Computed values

Compound; Space group; Method; Remark; Net magnetic moment [μB per formula unit]
Ir3Ge7; #229; r²SCAN; -; 0.00
Ac6OsO12; #148; r²SCAN; the magnetic order is undecided; 2.00
monazite-type bismuth(III) phosphate; #14; r2SCAN+rVV10; -; 0.00
CrMo2O6; Pnnm; r2SCAN+U; -; 6.00
Li3C2I; #8; r²SCAN; -; 0.00
sodium tetrachlorocobaltate(II); #62; r2SCAN+U+rVV10; the magnetic order is undecided; 0.00
Sc2SnGe; Cmcm; r²SCAN; -; 0.00
TlAgS; Pnma; HSE06+D3; -; 0.00